H-terminated diamond(111) covered by hafnium by r²SCAN with HSE06 band edges (remark: this method failed its lab check) => n-type SBH 4.51 eV, p-type SBH 0.79 eV
B2 ZrRu in Pm-3m, no. 221 by r2SCAN => volume-normalized absorption cross section of a small nanosphere in water (400–700 nm) 10 μm²/μm³, volume-normalized absorption cross section of a small nanosphere in water (700–1350 nm) 4.6 μm²/μm³
Ba4NiTaO8 in Cmmm, no. 65 by HSE06 => calculated energy gap 1.75 eV
indium monophosphide (InP), F diffusing interstitially, charge state -1 by HSE06 (remark: not checked against measurements) => energy barrier for migration in three dimensions 1.04 eV
BaSrMgP2 in Cmc21, no. 36, electrons in the conduction band by r²SCAN with spin–orbit coupling => max. power factor/τ (T = 300 K) 7.6 ×10¹⁰ W/(m K² s), max. power factor/τ (T = 600 K) 24 ×10¹⁰ W/(m K² s), max. power factor/τ (T = 900 K) 42 ×10¹⁰ W/(m K² s)
Nd2Cu3Zn3Ge3 in P-62m, no. 189 by r²SCAN, Reuss's bound at 300 K => r2SCAN-calculated K_Reuss at 300 K 86.6 GPa
BaSrPd in P3m1 by r²SCAN+rVV10 => average net Bader charge per Ba atom 0.87 e, average net Bader charge per Sr atom 0.88 e, average net Bader charge per Pd atom -1.75 e
Rb2SnH5F in I4mm, no. 107, +0.75% uniaxial strain parallel to [100] by HSE06+BSE => binding energy E_b of the lowest-energy direct exciton 0.922 eV